| formula | space group | functional | result |
|---|---|---|---|
| AuTeI | P21/c | PBE0 | unit cell volume 438.5 Å³; number of atoms in the cell 12 |
| BaY5P4 | P-3m1 | r2SCAN+rVV10 | cell volume V 275.5 Å³; number of formula units Z 1 |
| In4B | C2/m | r²SCAN | unit cell volume 2730 Å³; number of atoms in the cell 120 |
| Ag2BiZn2GaTe2O12 | I41/acd | r²SCAN | unit cell volume 2048 Å³; number of formula units Z 8 |